Computed values

We ran PET-MAD-S 1.6 (machine-learned potential) on Ba4Au2AsP (space group P2/m) and found that its cell volume is 295.1 Å³, its number of formula units Z is 1 and its volume per atom is 36.88 Å³. We ran r²SCAN on NaNb13O33 (space group C2/m) and found that its cell volume is 1327 Å³ and its number of atoms in the cell is 94. When PbHgSSe (space group P3m1) is calculated with PET-MAD-S 1.6 (machine-learned potential), the cell volume is 391.4 Å³ and the number of atoms in the cell is 12. We ran HSE on MgTiTeO6 (space group P312) and found that its cell volume (Z = 1) is 100.7 Å³. We ran HSE on TiNiCoAl (space group F-43m) (remark: doubtful: a missing or small moment may come from starting with too little spin, or none) and found that its cell volume (Z = 4) is 194.8 Å³. We ran MS2 on gamma-SrRh2As2 and found that its cell volume (10 atoms) is 195.3 Å³ and its volume per atom is 19.53 Å³. We ran r²SCAN on Cu7PtAu (space group Imm2) and found that its cell volume is 228.9 Å³, its number of atoms in the cell is 18 and its volume per atom is 12.71 Å³. We ran r2SCAN-L on PtAl4Ga (space group P4/mmm) and found that its cell volume is 105.5 Å³, its number of formula units Z is 1 and its volume per atom is 17.58 Å³.